First-principles data

rhombohedral Sr₂P (R3̄m) by rVV10 => unit-cell volume (hexagonal axes, Z = 3) 374.4 Å³